DFT results

SiC, Pt diffusing interstitially, 3C, charge state 0 / r2SCAN meta-GGA (remark: this method missed its lab check) / migration energy Em for 3D transport: 2.22 eV